Computed values

Ag4GeTe3 [Cc, No. 9] was studied in hybrid DFT (HSE06), where its theoretical minimum direct energy gap equals 0.69 eV, its bandgap calculated with spin–orbit coupling (SOC) equals 0.47 eV and its theoretical minimum direct band gap with spin-orbit coupling equals 0.60 eV.
Within r2SCAN+rVV10, CuTe2Br [P21/c] is found to have a theoretical minimum direct energy gap of 0.87 eV and a bandgap calculated with spin–orbit coupling (SOC) of 0.69 eV. Measurements on it find an optical gap of 1.2 eV (single crystal, 298 K, spectral reflectance).
Within hybrid DFT (HSE06), BaCuInS3 [Cmcm, No. 63] is found to have a theoretical minimum direct energy gap of 1.50 eV and a bandgap calculated with spin–orbit coupling (SOC) of 1.49 eV.
PuTe6Tl3Y2 [C2/m, No. 12] was studied in hybrid DFT (HSE06), where its theoretical minimum direct energy gap equals 1.37 eV.
Within hybrid DFT (HSE06), Sn2Ge [Pnna] is found to have a theoretical minimum direct energy gap of 1.34 eV.
cotunnite-type thorium disulfide was studied in r2SCAN+rVV10, corrected for spin-orbit coupling, where its theoretical minimum direct energy gap equals 1.24 eV.
Cu2GaInSe2Te2 [C2, No. 5] was studied in hybrid DFT (HSE06), where its theoretical minimum direct energy gap equals 0.98 eV, its bandgap calculated with spin–orbit coupling (SOC) equals 0.81 eV and its theoretical minimum direct band gap with spin-orbit coupling equals 0.81 eV.
Within hybrid DFT (HSE06), BrNNd2O [P3m1, No. 156] (remark: 4f levels left out) is found to have a theoretical minimum direct energy gap of 3.46 eV.
Within hybrid DFT (HSE06), Al2O6W [P4_2/mnm, No. 136] is found to have a theoretical minimum direct energy gap of 3.14 eV, a density of 6.43 g/cm³ and a decomposition energy ΔEd (compound minus competing phases) of 42 meV atom⁻¹.
B2Pb2S5 [P4_12_12, No. 92] was studied in hybrid DFT (HSE06), where its theoretical minimum direct energy gap equals 2.47 eV, its bandgap calculated with spin–orbit coupling (SOC) equals 1.97 eV and its theoretical minimum direct band gap with spin-orbit coupling equals 2.01 eV.
Within hybrid DFT (HSE06), Pb5Ta3O12F [P63/m] is found to have a theoretical minimum direct energy gap of 4.73 eV.
Within DFT (r2SCAN), LaNb6O36Sr3Ta3Te3 [P-3m1, No. 164] is found to have a theoretical minimum direct energy gap of 2.19 eV.
As4Ba4Ti [P-43n, No. 218] was studied in hybrid DFT (HSE06), where its theoretical minimum direct energy gap equals 1.62 eV and its bandgap calculated with spin–orbit coupling (SOC) equals 1.57 eV.
Within hybrid DFT (HSE06), Cd2TiO4 [Fd-3m] is found to have a theoretical minimum direct energy gap of 3.93 eV and a bandgap calculated with spin–orbit coupling (SOC) of 3.92 eV.
Within r2SCAN+rVV10, BiCs3La2Te6 [C2/m, No. 12] is found to have a theoretical minimum direct energy gap of 2.46 eV and a bandgap calculated with spin–orbit coupling (SOC) of 1.66 eV.
KRhF6 [R-3m] was studied in hybrid DFT (HSE06), where its theoretical minimum direct energy gap equals 2.09 eV.